{"formula": "Ir2ZrSn", "sg": "P63/mmc", "xc": "DFT (r2SCAN)", "ρλ product along the least favorable axis [×10⁻¹⁶ Ω m²]": 18.7}
{"formula": "SmCoSi", "sg": "P4/nmm", "xc": "DFT (r2SCAN)", "ρλ product along the least favorable axis [×10⁻¹⁶ Ω m²]": 47.2}
{"formula": "Ti2Mn3Ge", "sg": "P63/mmc", "xc": "DFT (r2SCAN)", "ρλ product along the least favorable axis [×10⁻¹⁶ Ω m²]": 29.9, "spin polarization P of the electric current [%]": 44}
{"formula": "Pt2CuSi4", "sg": "Cc", "xc": "DFT (r2SCAN)", "ρλ product along the least favorable axis [×10⁻¹⁶ Ω m²]": 41.4}
{"formula": "YFe5Al7", "sg": "Imm2", "xc": "DFT (r2SCAN)", "ρλ product along the least favorable axis [×10⁻¹⁶ Ω m²]": 34.6, "spin polarization P of the electric current [%]": 22}
{"formula": "Na3Ag2IrO6", "sg": "C2/m", "xc": "DFT (r2SCAN)", "ρλ product along the least favorable axis [×10⁻¹⁶ Ω m²]": 415}
{"formula": "La3Y2NpN6", "sg": "C2/m", "xc": "DFT (r2SCAN)", "ρλ product along the least favorable axis [×10⁻¹⁶ Ω m²]": 38.7}
{"formula": "La2CuMnS5", "sg": "Cmc21", "xc": "DFT (r2SCAN)", "ρλ product along the least favorable axis [×10⁻¹⁶ Ω m²]": 192, "spin polarization P of the electric current [%]": 99}
{"formula": "Co4Ni7Ir", "sg": "P-1", "xc": "DFT (r2SCAN)", "ρλ product along the least favorable axis [×10⁻¹⁶ Ω m²]": 10.6, "spin polarization P of the electric current [%]": 48}
{"formula": "La4Rh2I", "sg": "R-3m", "xc": "r2SCAN+rVV10", "ρλ product along the least favorable axis [×10⁻¹⁶ Ω m²]": 39.0}
{"formula": "La2NiAuZn", "sg": "P21/m", "xc": "DFT (r2SCAN)", "ρλ product along the least favorable axis [×10⁻¹⁶ Ω m²]": 25.6}
{"formula": "Ag6In5Ga", "sg": "Immm", "xc": "DFT (r2SCAN)", "ρλ product along the least favorable axis [×10⁻¹⁶ Ω m²]": 11.9}